Calculated properties

## monoclinic antimony trisulfide (space group C2/m)
r2SCAN with spin–orbit coupling results
remark: The undoped crystal's own electrons and holes change the coefficient by 10 μV/K or more up to 10¹⁸ per cm³ at 900 K, and the second set's often at heavier doping and lower temperature too. Those values hang on the gap, and on giving electrons and holes the same relaxation time. r2SCAN usually makes a gap too narrow. HSE06 gives these bands a gap of 1.55 eV
Seebeck coefficient along the maximum-conductivity direction at zero doping and T = 600 K: -638 μV K⁻¹
Seebeck coefficient along the maximum-conductivity direction at zero doping and T = 900 K: -454 μV K⁻¹

## hexagonal ScRuP (space group P-62m)
r2SCAN with spin–orbit coupling results
remark: The undoped crystal's own electrons and holes change the coefficient by 10 μV/K or more up to 10²¹ per cm³ at 300 K, up to 10²¹ at 600 K and up to 10²¹ at 900 K, and the second set's often at heavier doping and lower temperature too. Those values, of which some even have their sign reversed, hang on the overlap, and on giving electrons and holes the same relaxation time. r2SCAN can close a real gap. HSE06 gives these bands no gap
intrinsic Seebeck coefficient at room temperature: -1 μV K⁻¹
intrinsic Seebeck coefficient at 600 K: -1 μV K⁻¹
intrinsic Seebeck coefficient at 900 K: -1 μV K⁻¹

## Ag2HgGeS4 (space group I-42m)
HSE06 with spin–orbit coupling results
intrinsic S_aa(900 K): -491 μV K⁻¹
intrinsic c-axis thermopower at 900 K: -480 μV K⁻¹

## hexagonal BaZnGe (space group P63/mmc)
HSE06 with spin–orbit coupling results
intrinsic S_aa(300 K): 2 μV K⁻¹
intrinsic S_aa(900 K): 10 μV K⁻¹
intrinsic c-axis thermopower at room temperature: -28 μV K⁻¹
intrinsic c-axis thermopower at 600 K: -53 μV K⁻¹
intrinsic c-axis thermopower at 900 K: -72 μV K⁻¹

## monoclinic Ba6Ge2NF (space group P21/c)
r2SCAN with spin–orbit coupling results
remark: The undoped crystal's own electrons and holes change the coefficient by 10 μV/K or more up to 10¹⁸ per cm³ at 600 K and up to 10¹⁹ at 900 K, and the second set's often at heavier doping and lower temperature too. Those values hang on the gap, and on giving electrons and holes the same relaxation time. r2SCAN usually makes a gap too narrow. HSE06 gives these bands a gap of 0.78 eV
intrinsic Seebeck coefficient along the least conductive principal axis at room temperature: 512 μV K⁻¹
intrinsic Seebeck coefficient along the least conductive principal axis at 600 K: 276 μV K⁻¹
intrinsic Seebeck coefficient along the least conductive principal axis at 900 K: 168 μV K⁻¹

## Hf3Ir5B2 (space group P4/mbm)
HSE06 with spin–orbit coupling results
intrinsic S_aa(300 K): -17 μV K⁻¹
intrinsic S_aa(600 K): -34 μV K⁻¹
intrinsic S_aa(900 K): -50 μV K⁻¹
intrinsic c-axis thermopower at room temperature: 0 μV K⁻¹
intrinsic c-axis thermopower at 600 K: 0 μV K⁻¹
intrinsic c-axis thermopower at 900 K: -1 μV K⁻¹

## beta-zirconium monosilicide (space group Cmcm)
HSE06 with spin–orbit coupling results
intrinsic Seebeck coefficient at room temperature: -11 μV K⁻¹
intrinsic Seebeck coefficient at 600 K: -21 μV K⁻¹
intrinsic Seebeck coefficient at 900 K: -30 μV K⁻¹

## monoclinic AgMgGaTe3 (space group Cm)
r2SCAN with spin–orbit coupling results
remark: The undoped crystal's own electrons and holes change the coefficient by 10 μV/K or more up to 10¹⁸ per cm³ at 600 K and up to 10¹⁹ at 900 K, and the second set's often at heavier doping and lower temperature too. Those values, of which some even have their sign reversed, hang on the gap, and on giving electrons and holes the same relaxation time. r2SCAN usually makes a gap too narrow. HSE06 gives these bands a gap of 0.97 eV
Seebeck coefficient along the maximum-conductivity direction at zero doping and T = 300 K: -137 μV K⁻¹
Seebeck coefficient along the maximum-conductivity direction at zero doping and T = 600 K: -98 μV K⁻¹
Seebeck coefficient along the maximum-conductivity direction at zero doping and T = 900 K: -95 μV K⁻¹
thermoelectric power of the undoped crystal along its second-best conducting axis at room temperature: -610 μV K⁻¹
thermoelectric power of the undoped crystal along its second-best conducting axis at 600 K: -321 μV K⁻¹
thermoelectric power of the undoped crystal along its second-best conducting axis at 900 K: -212 μV K⁻¹

## monoclinic AsSe2 (space group C2/m)
HSE06 with spin–orbit coupling results
intrinsic Seebeck coefficient at 600 K: 45 μV K⁻¹
intrinsic Seebeck coefficient at 900 K: 36 μV K⁻¹

## rocksalt strontium polonide
r2SCAN with spin–orbit coupling results
intrinsic Seebeck coefficient at 600 K: -129 μV K⁻¹
intrinsic Seebeck coefficient at 900 K: -124 μV K⁻¹

## ScAlCO (space group P63mc)
r2SCAN with spin–orbit coupling results
intrinsic Seebeck coefficient at 900 K: -154 μV K⁻¹

## triclinic Sr4Sn4O11 (space group P1)
r2SCAN with spin–orbit coupling results
Seebeck coefficient along the maximum-conductivity direction at zero doping and T = 900 K: -9 μV K⁻¹
thermoelectric power of the undoped crystal along its second-best conducting axis at 900 K: 51 μV K⁻¹
intrinsic Seebeck coefficient along the least conductive principal axis at 900 K: -644 μV K⁻¹

## rhombohedral SiP2Se6 (space group R3)
r2SCAN with spin–orbit coupling results
remark: The undoped crystal's own electrons and holes change the coefficient by 10 μV/K or more up to 10¹⁸ per cm³ at 900 K, and the second set's often at heavier doping and lower temperature too. Those values hang on the gap, and on giving electrons and holes the same relaxation time. r2SCAN usually makes a gap too narrow. HSE06 gives these bands a gap of 1.72 eV
intrinsic S_aa(900 K): -489 μV K⁻¹
intrinsic c-axis thermopower at 900 K: -654 μV K⁻¹

## 1T-platinum diselenide (space group P-3m1)
HSE06 with spin–orbit coupling results
intrinsic Seebeck coefficient at room temperature: -98 μV K⁻¹
intrinsic Seebeck coefficient at 600 K: -110 μV K⁻¹
intrinsic Seebeck coefficient at 900 K: -106 μV K⁻¹

## Cu2HgSnTe2Se2 (space group C2)
r2SCAN with spin–orbit coupling results
remark: The undoped crystal's own electrons and holes change the coefficient by 10 μV/K or more up to 10¹⁹ per cm³ at 300 K, up to 10²⁰ at 600 K and up to 10²⁰ at 900 K, and the second set's often at heavier doping and lower temperature too. Those values, of which some even have their sign reversed, hang on the overlap, and on giving electrons and holes the same relaxation time. r2SCAN can close a real gap. HSE06 gives these bands a gap of 0.27 eV
intrinsic Seebeck coefficient at room temperature: -67 μV K⁻¹
intrinsic Seebeck coefficient at 600 K: -69 μV K⁻¹
intrinsic Seebeck coefficient at 900 K: -61 μV K⁻¹

## trigonal TlPt2Se3 (space group P-3m1)
r2SCAN with spin–orbit coupling results
remark: The undoped crystal's own electrons and holes change the coefficient by 10 μV/K or more up to 10¹⁸ per cm³ at 600 K and up to 10¹⁹ at 900 K, and the second set's often at heavier doping and lower temperature too. Those values hang on the gap, and on giving electrons and holes the same relaxation time. r2SCAN usually makes a gap too narrow. HSE06 gives these bands a gap of 0.92 eV
intrinsic S_aa(600 K): -62 μV K⁻¹
intrinsic S_aa(900 K): -55 μV K⁻¹
intrinsic c-axis thermopower at 600 K: 194 μV K⁻¹
intrinsic c-axis thermopower at 900 K: 117 μV K⁻¹

## rhombohedral MgCdTeSe (space group R3m)
r2SCAN with spin–orbit coupling results
intrinsic S_aa(900 K): -195 μV K⁻¹
intrinsic c-axis thermopower at 900 K: -821 μV K⁻¹

## monoclinic Ba5Cd2Sb4O2 (space group C2/m)
HSE06 with spin–orbit coupling results
intrinsic Seebeck coefficient along the least conductive principal axis at room temperature: -487 μV K⁻¹
intrinsic Seebeck coefficient along the least conductive principal axis at 600 K: 234 μV K⁻¹
intrinsic Seebeck coefficient along the least conductive principal axis at 900 K: 188 μV K⁻¹

## rhombohedral ZrTi2Ni9 (space group R-3m)
HSE06 with spin–orbit coupling results
intrinsic Seebeck coefficient at room temperature: -5 μV K⁻¹
intrinsic Seebeck coefficient at 600 K: 3 μV K⁻¹
intrinsic Seebeck coefficient at 900 K: 16 μV K⁻¹

## trigonal diniobium carbide (space group P-3m1)
r2SCAN with spin–orbit coupling results
remark: The undoped crystal's own electrons and holes change the coefficient by 10 μV/K or more up to 10²¹ per cm³ at 300 K, up to 10²¹ at 600 K and up to 10²¹ at 900 K, and the second set's often at heavier doping and lower temperature too. Those values, of which some even have their sign reversed, hang on the overlap, and on giving electrons and holes the same relaxation time. r2SCAN can close a real gap. HSE06 gives these bands no gap
intrinsic S_aa(300 K): -25 μV K⁻¹
intrinsic S_aa(600 K): -38 μV K⁻¹
intrinsic S_aa(900 K): -40 μV K⁻¹
intrinsic c-axis thermopower at room temperature: -23 μV K⁻¹
intrinsic c-axis thermopower at 600 K: -37 μV K⁻¹
intrinsic c-axis thermopower at 900 K: -44 μV K⁻¹

## orthorhombic bismuth oxysulfide (space group Pnnm)
HSE06 with spin–orbit coupling results
intrinsic Seebeck coefficient at 900 K: -418 μV K⁻¹

## monoclinic InTeSe3 (space group P21/m)
HSE06 with spin–orbit coupling results
Seebeck coefficient along the maximum-conductivity direction at zero doping and T = 300 K: -1 μV K⁻¹
Seebeck coefficient along the maximum-conductivity direction at zero doping and T = 600 K: 0 μV K⁻¹
Seebeck coefficient along the maximum-conductivity direction at zero doping and T = 900 K: 1 μV K⁻¹
thermoelectric power of the undoped crystal along its second-best conducting axis at room temperature: 4 μV K⁻¹
thermoelectric power of the undoped crystal along its second-best conducting axis at 600 K: 11 μV K⁻¹
thermoelectric power of the undoped crystal along its second-best conducting axis at 900 K: 22 μV K⁻¹